Calculated properties

Within r2SCAN+rVV10, Ca2CuAg [Amm2] is found to have a unit cell volume (Z = 2) of 198.8 Å³.

Within MACE-MPA-0 (machine-learned potential), hexagonal Dy₃Ag₃Si₂Ge [No. 189] is found to have a unit cell volume (Z = 1) of 183.4 Å³ and a volume per atom of 20.38 Å³.

Ca2Cu2SbAs [P-6m2] was studied in PBEsol, where its cell volume equals 125.9 Å³ and its number of formula units Z equals 1.

Within r2SCAN, monoclinic Ba₆Au₃Zn [No. 11] is found to have a conventional cell volume (20 atoms) of 844.6 Å³ and a volume per atom of 42.23 Å³.